Y4C5(110) [Pbam]/lutetium titanate (100) [Fd-3m] interface by r2SCAN+rVV10 (remark: this method failed a lab check: work of separation) => ideal work of separation (W_sep) 1.97 J m⁻²
copper gallium oxide (01-12) [R-3m]/titanium disulfide (0001) [P-3m1] interface by r2SCAN+rVV10 => ideal work of separation (W_sep) 0.521 J m⁻², d_min (film–substrate) 2.79 Å, interfacial dipole shift -0.951 eV
titanium monoboride (001) [Pnma]/rubidium azide (001) [I4/mcm] interface by r2SCAN+rVV10 (remark: this method failed a lab check: work of separation) => ideal work of separation (W_sep) 2.94 J m⁻²
molybdenum ditelluride (0001) [P63/mmc]/nickel fluoride (100) [P42/mnm] interface by r2SCAN+rVV10 => ideal work of separation (W_sep) 0.30 J m⁻², d_min (film–substrate) 3.26 Å, interfacial dipole shift -0.43 eV